K3FeNp2O9 in P-3m1 by DFT-r2SCAN => energy above hull 31 meV/atom, cohesive energy 5.35 eV/atom, density 6.30 g/cm³, formation energy with spin-orbit coupling -2.617 eV/atom
Pb4SeTe4Zn in Imm2 by DFT-PBEsol => formation energy -0.16 eV per atom
GeSbTi in P4/nmm, (112) surface plane by DFT-r2SCAN => surface energy 1.17 J/m²
Cu2Ge12LaSr in I4/mmm, -0.5% biaxial strain in the (100) plane by DFT-r2SCAN => density of states within about 0.4 eV of the Fermi level 0.375 states/eV per atom, energy relative to the unstrained cell 0.324 meV/atom, mean in-plane stress, positive in tension -0.354 GPa